Within r2SCAN and HSE06, Gd₅Y₃O₁₂ in I2₁2₁2₁ is found to have a largest shear thickness coupling k2 of 0.0 %, a largest clamped film e31f of 0.00 C/m² and a largest harvesting figure of 0 GPa.